Calculated properties

Task: estimate the r²SCAN result for CuPdF4 (Pc, no. 7).
Answer: 11 component of the elastic stiffness tensor in Voigt notation 149 GPa, 12 component of the elastic stiffness tensor in Voigt notation 75.6 GPa, 13 component of the elastic stiffness tensor in Voigt notation 80.3 GPa, 22 component of the elastic stiffness tensor in Voigt notation 82.6 GPa, 23 component of the elastic stiffness tensor in Voigt notation 70.0 GPa and 33 component of the elastic stiffness tensor in Voigt notation 100 GPa

Task: estimate the r²SCAN result for CrIr2Zn (P4/mmm, no. 123).
Answer: 11 component of the elastic stiffness tensor in Voigt notation 428 GPa, 12 component of the elastic stiffness tensor in Voigt notation 90.8 GPa, 13 component of the elastic stiffness tensor in Voigt notation 199 GPa, 33 component of the elastic stiffness tensor in Voigt notation 278 GPa, 44 component of the elastic stiffness tensor in Voigt notation 145 GPa and 66 component of the elastic stiffness tensor in Voigt notation 107 GPa

Task: estimate the r²SCAN result for ErTl (Pm-3m).
Answer: 11 component of the elastic stiffness tensor in Voigt notation 73.4 GPa, 12 component of the elastic stiffness tensor in Voigt notation 57.7 GPa and 44 component of the elastic stiffness tensor in Voigt notation 34.4 GPa

Task: estimate the r²SCAN result for Sr2CuAl (Amm2).
Answer: 11 component of the elastic stiffness tensor in Voigt notation 54.7 GPa, 12 component of the elastic stiffness tensor in Voigt notation 17.1 GPa, 13 component of the elastic stiffness tensor in Voigt notation 17.6 GPa, 22 component of the elastic stiffness tensor in Voigt notation 51.6 GPa, 23 component of the elastic stiffness tensor in Voigt notation 25.5 GPa and 33 component of the elastic stiffness tensor in Voigt notation 43.4 GPa

Task: estimate the r2SCAN+rVV10 result for YAg3Sc2Te6 (C2/m, no. 12).
Answer: 46 component of the elastic stiffness tensor in Voigt notation 3.6 GPa

Task: estimate the r²SCAN result for La2MgHfO6 (P21/c, no. 14).
Answer: 11 component of the elastic stiffness tensor in Voigt notation 279 GPa, 12 component of the elastic stiffness tensor in Voigt notation 103 GPa, 13 component of the elastic stiffness tensor in Voigt notation 107 GPa, 22 component of the elastic stiffness tensor in Voigt notation 230 GPa, 23 component of the elastic stiffness tensor in Voigt notation 97.9 GPa and 33 component of the elastic stiffness tensor in Voigt notation 239 GPa

Q: What does r²SCAN give for Ca5MgNi4 (C2/m)?
A: The 11 component of the elastic stiffness tensor in Voigt notation is 39.3 GPa, the 12 component of the elastic stiffness tensor in Voigt notation is 21.0 GPa, the 13 component of the elastic stiffness tensor in Voigt notation is 25.8 GPa, the 22 component of the elastic stiffness tensor in Voigt notation is 68.6 GPa, the 23 component of the elastic stiffness tensor in Voigt notation is 17.2 GPa and the 33 component of the elastic stiffness tensor in Voigt notation is 50.9 GPa.

Q: What does r2SCAN+U give for Bi2CoPdO6 (P21/c, no. 14)?
A: The 44 component of the elastic stiffness tensor in Voigt notation is 76.5 GPa, the 55 component of the elastic stiffness tensor in Voigt notation is 60.1 GPa, the 66 component of the elastic stiffness tensor in Voigt notation is 45.2 GPa, the 15 component of the elastic stiffness tensor in Voigt notation is -25.4 GPa, the 25 component of the elastic stiffness tensor in Voigt notation is -7.3 GPa and the 35 component of the elastic stiffness tensor in Voigt notation is -8.5 GPa.

Q: What does r2SCAN+rVV10 give for In2GaF5 (C2/c, no. 15)?
A: The 44 component of the elastic stiffness tensor in Voigt notation is 8.6 GPa, the 55 component of the elastic stiffness tensor in Voigt notation is 18.0 GPa, the 66 component of the elastic stiffness tensor in Voigt notation is 3.2 GPa, the 15 component of the elastic stiffness tensor in Voigt notation is -3.8 GPa, the 25 component of the elastic stiffness tensor in Voigt notation is 1.7 GPa and the 35 component of the elastic stiffness tensor in Voigt notation is -14.0 GPa.

Task: estimate the r²SCAN result for TiPd3Al (Cmcm, no. 63).
Answer: 44 component of the elastic stiffness tensor in Voigt notation 74.2 GPa, 55 component of the elastic stiffness tensor in Voigt notation 5.4 GPa and 66 component of the elastic stiffness tensor in Voigt notation 71.3 GPa

Task: estimate the r²SCAN result for β-YF3-type GdF3.
Answer: 11 component of the elastic stiffness tensor in Voigt notation 210 GPa, 12 component of the elastic stiffness tensor in Voigt notation 96.0 GPa, 13 component of the elastic stiffness tensor in Voigt notation 114 GPa, 22 component of the elastic stiffness tensor in Voigt notation 237 GPa, 23 component of the elastic stiffness tensor in Voigt notation 65.3 GPa and 33 component of the elastic stiffness tensor in Voigt notation 160 GPa

Q: What does r²SCAN give for KAsO2 (Pbcm, no. 57)?
A: The 11 component of the elastic stiffness tensor in Voigt notation is 29.2 GPa, the 12 component of the elastic stiffness tensor in Voigt notation is 10.6 GPa, the 13 component of the elastic stiffness tensor in Voigt notation is 2.7 GPa, the 22 component of the elastic stiffness tensor in Voigt notation is 55.2 GPa, the 23 component of the elastic stiffness tensor in Voigt notation is 20.7 GPa and the 33 component of the elastic stiffness tensor in Voigt notation is 111 GPa.

Task: estimate the r2SCAN+rVV10 result for C5H6CoO4 (P2/c, no. 13).
Answer: 44 component of the elastic stiffness tensor in Voigt notation 5.3 GPa, 55 component of the elastic stiffness tensor in Voigt notation 15.7 GPa, 66 component of the elastic stiffness tensor in Voigt notation 9.7 GPa, 15 component of the elastic stiffness tensor in Voigt notation 11.1 GPa, 25 component of the elastic stiffness tensor in Voigt notation 5.4 GPa and 35 component of the elastic stiffness tensor in Voigt notation 6.2 GPa

Q: What does r2SCAN+U give for YCoF5 (C2/c, no. 15)?
A: The 11 component of the elastic stiffness tensor in Voigt notation is 210 GPa, the 12 component of the elastic stiffness tensor in Voigt notation is 40.8 GPa, the 13 component of the elastic stiffness tensor in Voigt notation is 69.1 GPa, the 22 component of the elastic stiffness tensor in Voigt notation is 150 GPa, the 23 component of the elastic stiffness tensor in Voigt notation is 76.2 GPa and the 33 component of the elastic stiffness tensor in Voigt notation is 138 GPa.

Q: What does r2SCAN+rVV10 give for HfS2 (P63/mmc) (remark: elastically unstable)?
A: The 11 component of the elastic stiffness tensor in Voigt notation is 139 GPa, the 12 component of the elastic stiffness tensor in Voigt notation is 25.4 GPa, the 13 component of the elastic stiffness tensor in Voigt notation is 4.4 GPa, the 33 component of the elastic stiffness tensor in Voigt notation is 27.0 GPa and the 44 component of the elastic stiffness tensor in Voigt notation is -4.3 GPa.

Q: What does r2SCAN+rVV10 give for C9H15N9OZn (Cc, no. 9)?
A: The 46 component of the elastic stiffness tensor in Voigt notation is 2.8 GPa.

Task: estimate the r2SCAN+rVV10 result for C40H24F4N2O8Rh2 (P-1, no. 2).
Answer: 24 component of the elastic stiffness tensor in Voigt notation 1.5 GPa, 25 component of the elastic stiffness tensor in Voigt notation -1.0 GPa, 26 component of the elastic stiffness tensor in Voigt notation -0.1 GPa, 34 component of the elastic stiffness tensor in Voigt notation -3.2 GPa, 35 component of the elastic stiffness tensor in Voigt notation 1.0 GPa and 36 component of the elastic stiffness tensor in Voigt notation 1.3 GPa

Q: What does r²SCAN give for K3Cr11S18 (C2/m, no. 12)?
A: The 44 component of the elastic stiffness tensor in Voigt notation is 32.8 GPa, the 55 component of the elastic stiffness tensor in Voigt notation is 33.0 GPa, the 66 component of the elastic stiffness tensor in Voigt notation is 47.6 GPa, the 15 component of the elastic stiffness tensor in Voigt notation is -1.5 GPa, the 25 component of the elastic stiffness tensor in Voigt notation is -1.1 GPa and the 35 component of the elastic stiffness tensor in Voigt notation is -10.0 GPa.

Task: estimate the r²SCAN result for Y2MgZn4 (C2/m, no. 12).
Answer: 11 component of the elastic stiffness tensor in Voigt notation 112 GPa, 12 component of the elastic stiffness tensor in Voigt notation 44.3 GPa, 13 component of the elastic stiffness tensor in Voigt notation 42.9 GPa, 22 component of the elastic stiffness tensor in Voigt notation 136 GPa, 23 component of the elastic stiffness tensor in Voigt notation 40.0 GPa and 33 component of the elastic stiffness tensor in Voigt notation 117 GPa

Q: What does r²SCAN give for Ba2IrGe2 (C2/m, no. 12)?
A: The 11 component of the elastic stiffness tensor in Voigt notation is 43.8 GPa, the 12 component of the elastic stiffness tensor in Voigt notation is 32.8 GPa, the 13 component of the elastic stiffness tensor in Voigt notation is 21.7 GPa, the 22 component of the elastic stiffness tensor in Voigt notation is 96.5 GPa, the 23 component of the elastic stiffness tensor in Voigt notation is 19.2 GPa and the 33 component of the elastic stiffness tensor in Voigt notation is 72.9 GPa.

Q: What does r2SCAN+rVV10 give for BiInSeS2 (P21/m, no. 11)?
A: The 46 component of the elastic stiffness tensor in Voigt notation is -2.2 GPa.

Task: estimate the r2SCAN+U result for Mn3V2Si3O12 (P-1, no. 2).
Answer: 45 component of the elastic stiffness tensor in Voigt notation -6.5 GPa, 46 component of the elastic stiffness tensor in Voigt notation -1.8 GPa and 56 component of the elastic stiffness tensor in Voigt notation 0.7 GPa

Q: What does r2SCAN+rVV10 give for Bi6GeSe10 (R-3m, no. 166)?
A: The 11 component of the elastic stiffness tensor in Voigt notation is 88.5 GPa, the 12 component of the elastic stiffness tensor in Voigt notation is 24.5 GPa, the 13 component of the elastic stiffness tensor in Voigt notation is 20.5 GPa, the 33 component of the elastic stiffness tensor in Voigt notation is 38.9 GPa, the 44 component of the elastic stiffness tensor in Voigt notation is 20.0 GPa and the 14 component of the elastic stiffness tensor in Voigt notation is -9.9 GPa.

Task: estimate the r²SCAN result for Mg4Ag3In (P4/mmm, no. 123).
Answer: 11 component of the elastic stiffness tensor in Voigt notation 117 GPa, 12 component of the elastic stiffness tensor in Voigt notation 15.2 GPa, 13 component of the elastic stiffness tensor in Voigt notation 59.1 GPa, 33 component of the elastic stiffness tensor in Voigt notation 70.1 GPa, 44 component of the elastic stiffness tensor in Voigt notation 52.9 GPa and 66 component of the elastic stiffness tensor in Voigt notation 11.4 GPa

Task: estimate the r2SCAN+rVV10 result for InP.
Answer: 11 component of the elastic stiffness tensor in Voigt notation 99.7 GPa, 12 component of the elastic stiffness tensor in Voigt notation 56.2 GPa and 44 component of the elastic stiffness tensor in Voigt notation 45.7 GPa
Experimentally, InP (F-43m) has a C11 of 102.2 GPa (single crystal, 298 K), a C12 of 58 GPa (zincblende) and a C44 of 46 GPa (single crystal, 298 K).

Task: estimate the r2SCAN+U result for cryolite-type Na3FeF6.
Answer: 11 component of the elastic stiffness tensor in Voigt notation 85.3 GPa, 12 component of the elastic stiffness tensor in Voigt notation 40.4 GPa, 13 component of the elastic stiffness tensor in Voigt notation 28.9 GPa, 22 component of the elastic stiffness tensor in Voigt notation 106 GPa, 23 component of the elastic stiffness tensor in Voigt notation 31.6 GPa and 33 component of the elastic stiffness tensor in Voigt notation 87.2 GPa

Q: What does r²SCAN give for ThB12H12 (Cc, no. 9)?
A: The 46 component of the elastic stiffness tensor in Voigt notation is 3.0 GPa.

Task: estimate the r2SCAN+U result for NaSrFeF6 (P212121, no. 19).
Answer: 44 component of the elastic stiffness tensor in Voigt notation 18.5 GPa, 55 component of the elastic stiffness tensor in Voigt notation 25.0 GPa and 66 component of the elastic stiffness tensor in Voigt notation 16.5 GPa

Q: What does r²SCAN give for anhydrous carnotite (KUVO6)?
A: The 46 component of the elastic stiffness tensor in Voigt notation is -7.2 GPa.

Q: What does r2SCAN+rVV10 give for Hf3Te4 (P63/m, no. 176)?
A: The 11 component of the elastic stiffness tensor in Voigt notation is 87.1 GPa, the 12 component of the elastic stiffness tensor in Voigt notation is 37.4 GPa, the 13 component of the elastic stiffness tensor in Voigt notation is 39.6 GPa, the 33 component of the elastic stiffness tensor in Voigt notation is 95.7 GPa and the 44 component of the elastic stiffness tensor in Voigt notation is 49.6 GPa.

Task: estimate the r²SCAN result for Ca3PtZn3 (C2/m, no. 12).
Answer: 46 component of the elastic stiffness tensor in Voigt notation 2.5 GPa

Q: What does r2SCAN+rVV10 give for SrIn2P2 (P21/m, no. 11)?
A: The 46 component of the elastic stiffness tensor in Voigt notation is 1.9 GPa.